Simulation summary

* Co2FeGa (space group P4/mmm, No. 123): r2SCAN with spin–orbit coupling cobalt orbital moment m_orb for S ∥ c 0.048 μ_B, Co orbital moment for magnetization along the a axis 0.049 μ_B
* TaMnCo (space group Imma, No. 74): r2SCAN with spin–orbit coupling Ta orbital moment for magnetization along the b axis -0.036 μ_B, Co orbital moment for magnetization along the b axis 0.108 μ_B